Calculations on Li$_{7}$TaO$_{6}$ [P1] (compare: mixture) with BEEF-vdW against the same mixture relaxed again yield a BEEF-vdW energy relative to the mixture of competing phases of 14 meV per atom.

Calculations on Hf$_{2}$Ta$_{2}$C$_{3}$ [R$\bar{3}$m] (compare: mixture) with BEEF-vdW against the same mixture relaxed again yield a BEEF-vdW energy relative to the mixture of competing phases of 3 meV per atom.